DFT results

At the PBE level, rock-salt PbSe (Fm-3m) shows a unit cell volume (8 atoms) of 240.4 Å³ and a volume per atom of 30.05 Å³.

According to r2SCAN, Au3Ge (Fm-3m) has a conventional cell volume of 285.8 Å³, a number of atoms in the cell of 16 and a volume per atom of 17.86 Å³.